When K5InTe4 (I-4) is calculated with r2SCAN+rVV10, the conventional cell volume (Z = 2) is 889.4 Å³.
We ran r2SCAN on MoRuCo (Amm2) and found that its conventional cell volume (12 atoms) is 156.4 Å³.
We ran MS-B86bl on orthorhombic AlGa5N6 (Cmmm, orthorhombic) and found that its unit cell volume (24 atoms) is 225.2 Å³.
We ran r2SCAN+rVV10 on orthorhombic InZnON (Pca21, orthorhombic) and found that its volume of the conventional unit cell (16 atoms) is 216.8 Å³ and its volume per atom is 13.55 Å³.
We ran r2SCAN on orthorhombic Cu5Si2S (Cmcm, orthorhombic) and found that its unit-cell volume is 454.7 Å³ and its number of atoms in the cell is 32.
We ran r2SCAN on Ta2Nb3Hg (Cmmm) and found that its volume of the conventional unit cell is 218.8 Å³, its number of atoms in the cell is 12 and its volume per atom is 18.24 Å³.
When Li2YNpF8 (I-4) is calculated with r2SCAN, the volume of the conventional unit cell is 304.1 Å³ and the number of atoms in the cell is 24.
We ran PBEsol on monoclinic Au3AgFr4S4 (C2/m, monoclinic) and found that its volume of the unit cell is 822.0 Å³ and its number of atoms in the cell is 24.
When α-quartz BeF2 (P3121) is calculated with r2SCAN, the volume of the unit cell is 97.02 Å³, the number of atoms in the cell is 9 and the volume per atom is 10.78 Å³.
When orthorhombic SnGa3Ba2 (Pmm2, orthorhombic) is calculated with PBEsol, the unit cell volume (Z = 1) is 175.5 Å³ and the volume per atom is 29.26 Å³.
When InGaP2 (P3m1) is calculated with PET-MAD-S 1.6 (machine-learned potential), the unit cell volume is 91.80 Å³ and the number of atoms in the cell is 4.
We ran r2SCAN on tetragonal Sr2SbCl (I41/amd, tetragonal) and found that its unit cell volume (16 atoms) is 556.2 Å³.
When monoclinic Ti3Nd2BaO10 (P21/m, monoclinic) is calculated with revPBE+D3, the unit cell volume is 837.1 Å³ and the number of atoms in the cell is 64.
When tetragonal Na4LiC3N5 (I4mm, tetragonal) is calculated with r2SCAN, the cell volume V (26 atoms) is 322.7 Å³ and the volume per atom is 12.41 Å³.
When B2CS (I-42d) is calculated with SCAN, the conventional cell volume (Z = 4) is 140.4 Å³ and the volume per atom is 8.774 Å³.
When trigonal SrTe2O7 (P31, trigonal) is calculated with r2SCAN, the volume of the unit cell is 821.4 Å³ and the number of formula units Z is 6.
When tetragonal Ir12MnCr3 (P4/mmm, tetragonal) is calculated with r2SCAN, the unit-cell volume is 220.8 Å³ and the number of formula units Z is 1.
When CaAl2ThO6 (Pmn21) is calculated with PBE0, the unit-cell volume is 209.0 Å³, the number of formula units Z is 2 and the volume per atom is 10.45 Å³.
We ran optB88-vdW on orthorhombic CaSrI4 (Cmmm, orthorhombic) and found that its volume of the unit cell (12 atoms) is 543.6 Å³ and its volume per atom is 45.30 Å³.
We ran r2SCAN+rVV10 on cubic Mo (Pm-3n, cubic) and found that its unit cell volume (8 atoms) is 126.2 Å³ and its volume per atom is 15.77 Å³.
When orthorhombic MgCN2 (Pnma, orthorhombic) is calculated with rMS-RPBEl, the unit-cell volume (Z = 4) is 176.5 Å³.
We ran PBEsol on PtNi3Al4 (I4/mmm) and found that its cell volume is 198.8 Å³ and its number of formula units Z is 2.
We ran PBEsol on CaLuAgS3 (C2/m) and found that its unit-cell volume (Z = 4) is 495.4 Å³.
We ran r2SCAN on monoclinic GaIr2Mg8 (C2/m, monoclinic) and found that its cell volume is 401.5 Å³ and its number of atoms in the cell is 22.